At the r2SCANh level, Zn12SnSi5O24 (space group P1) shows a total magnetic moment per formula unit of 0.00 μ_B. According to r2SCAN+rVV10, LuSbBr3 (space group P-3) has a total magnetic moment per formula unit of 0.00 μ_B. At the r2SCAN+U level, monoclinic HfV₃O₉ (space group #9) (remark: the magnetic order is undecided) shows a total magnetic moment per formula unit of 1.00 μ_B. According to LDA, orthorhombic TaMnNi₃Rh₃ (space group #38) (remark: another spin order may be lower) has a total magnetic moment per formula unit of 3.79 μ_B. At the GGA-PBE level, W3NiB3 (space group Cmcm) shows a total magnetic moment per formula unit of 0.00 μ_B. At the GGA-PBEsol level, Nb4CrC4 (space group I4/m) shows a total magnetic moment per formula unit of 0.00 μ_B. According to r2SCAN+U, FeVO4 (space group I41md) has a total magnetic moment per formula unit of 0.00 μ_B. According to rev-vdW-DF2, vacancy-ordered double perovskite Cs2TeBr6 (space group Fm-3m) has a total magnetic moment per formula unit of 0.00 μ_B. According to r2SCAN+rVV10, rhombohedral CoTe₂ (cobalt ditelluride) (space group #166) has a total magnetic moment per formula unit of 0.00 μ_B. At the r²SCAN level, Ba4CaSn3O12 (space group Im-3m) shows a total magnetic moment per formula unit of 2.0 μ_B. At the r²SCAN level, Th2Be2I (space group P63/mmc) (remark: the magnetic order is undecided) shows a total magnetic moment per formula unit of 0.94 μ_B. According to r²SCAN, cubic NbO (niobium(II) oxide) (space group #221) has a total magnetic moment per formula unit of 0.00 μ_B.